Calculated properties

Task: estimate the r²SCAN result for Sc2FeCo5B2 (No. 127).
Answer: net spin moment 0.5 Bohr magnetons per atom